r2SCAN meta-GGA gives La3Mg4Cu4 (Immm) a 450 nm reflectance of 60 %, a 550 nm reflectance of 66 %, a 633 nm reflectance of 68 % and a 650 nm reflectance of 67 %.
r2SCAN meta-GGA predicts that ErNi4P2 (P4_2/mnm) has a 450 nm reflectance of 40 %, a 550 nm reflectance of 48 %, a 633 nm reflectance of 53 % and a 650 nm reflectance of 54 %.
r2SCAN+rVV10 gives Ca6IrTe2 (P-62m) a 450 nm reflectance of 28 %, a 550 nm reflectance of 42 %, a 633 nm reflectance of 36 % and a 650 nm reflectance of 36 %.
r2SCAN meta-GGA gives T2-molybdenum borosilicide a 450 nm reflectance of 47 %, a 550 nm reflectance of 53 %, a 633 nm reflectance of 63 % and a 650 nm reflectance of 65 %.
r2SCAN meta-GGA gives Y3In2Al2 (C2/m) a 450 nm reflectance of 45 %, a 550 nm reflectance of 48 %, a 633 nm reflectance of 51 % and a 650 nm reflectance of 51 %.
r2SCAN meta-GGA gives CaAg3Zn (I4mm) a 450 nm reflectance of 77 %, a 550 nm reflectance of 80 %, a 633 nm reflectance of 80 % and a 650 nm reflectance of 80 %.
r2SCAN meta-GGA gives RhIr2Ga8 (C2/m) a 450 nm reflectance of 49 %, a 550 nm reflectance of 50 %, a 633 nm reflectance of 50 % and a 650 nm reflectance of 51 %.
r2SCAN+rVV10 predicts that Hg5Te4S (R3m) has a 450 nm reflectance of 32 %, a 550 nm reflectance of 38 %, a 633 nm reflectance of 39 % and a 650 nm reflectance of 38 %.
r2SCAN meta-GGA predicts that Pd3AuSn (Cmcm) has a 450 nm reflectance of 50 %, a 550 nm reflectance of 56 %, a 633 nm reflectance of 61 % and a 650 nm reflectance of 62 %.
r2SCAN meta-GGA gives TbPtSn (P-62m) a 450 nm reflectance of 42 %, a 550 nm reflectance of 50 %, a 633 nm reflectance of 54 % and a 650 nm reflectance of 55 %.
r2SCAN+rVV10 gives Rh4InBi12 (Im-3) a 450 nm reflectance of 61 %, a 550 nm reflectance of 63 %, a 633 nm reflectance of 62 % and a 650 nm reflectance of 63 %.
r2SCAN+rVV10 predicts that SrCuBi2 (I4/mmm) has a 450 nm reflectance of 37 %, a 550 nm reflectance of 31 %, a 633 nm reflectance of 54 % and a 650 nm reflectance of 57 %.